r²SCAN predicts that Cu2S3SeSiZn (space group Cm, no. 8) has a large-polaron binding energy for holes of 24 meV and an electron polaron binding energy (Fröhlich model) of 12 meV. r²SCAN gives CdZn3Te4 (space group P-43m) a large-polaron binding energy for holes of 14 meV and an electron polaron binding energy (Fröhlich model) of 6 meV. r²SCAN gives ordered Hf0.75Zr0.25O2 (space group P1, no. 1) a large-polaron binding energy for holes of 256 meV and an electron polaron binding energy (Fröhlich model) of 257 meV.